Computed values

| Crystal | Space group | Theory | Remark | Result |
|---|---|---|---|---|
| BiSbTe₃ | No. 5 | LDA | - | volume of the conventional unit cell (Z = 4) 638.8 Å³ |
| La2Ir3PdSi4 | P-4m2 | HSE06 | - | volume of the conventional unit cell (10 atoms) 176.3 Å³; volume per atom 17.63 Å³ |
| MgCuPCl | No. 25 | PBE | - | volume of the conventional unit cell 90.91 Å³; number of atoms in the cell 4 |
| CsRbPt | Pnma | r²SCAN | - | volume of the conventional unit cell (Z = 4) 454.9 Å³; volume per atom 37.91 Å³ |
| BaMg3Cd8Te12 | P1 | HSEsol | - | volume of the conventional unit cell 829.9 Å³; number of formula units Z 1 |
| SnPt₃S₃Se₃Te₂ | No. 6 | MACE-MPA-0 (machine-learned potential) | doubtful: it relaxed to a cell whose proportions differ from the given one's by over 8% | volume of the conventional unit cell (12 atoms) 306.1 Å³ |
| cadmium tin phosphide chalcopyrite | - | r2SCAN+rVV10 | - | volume of the conventional unit cell 403.5 Å³; number of formula units Z 4 |
| SnSi₇ | No. 215 | MACE-MPA-0 (machine-learned potential) | - | volume of the conventional unit cell (8 atoms) 177.8 Å³; volume per atom 22.22 Å³ |
| MgPt₃ | No. 221 | PBE | - | volume of the conventional unit cell 62.16 Å³; number of atoms in the cell 4 |
| Ni₃GaAlGe | No. 187 | PBEsol | - | volume of the conventional unit cell 82.14 Å³; number of atoms in the cell 6; volume per atom 13.69 Å³ |
| CuIn3P2S2 | P-4m2 | r²SCAN | - | volume of the conventional unit cell 187.7 Å³; number of atoms in the cell 8 |
| CdBeSe₂ | No. 122 | r2SCAN+rVV10 | - | volume of the conventional unit cell 351.2 Å³; number of atoms in the cell 16 |
| MnCoAl | No. 164 | r²SCAN | - | volume of the conventional unit cell 74.46 Å³; number of atoms in the cell 6; volume per atom 12.41 Å³ |
| Y2NbC2 | C2/c | r²SCAN | - | volume of the conventional unit cell 349.4 Å³; number of atoms in the cell 20 |
| Gd₂Tl₁₅Ge₂ | No. 166 | PBE+U | - | volume of the conventional unit cell (hexagonal axes) 1870 Å³; number of formula units Z 3; volume per atom 32.80 Å³ |
| HgInGaS₄ | No. 82 | r2SCAN+rVV10 | - | volume of the conventional unit cell 330.7 Å³; number of formula units Z 2 |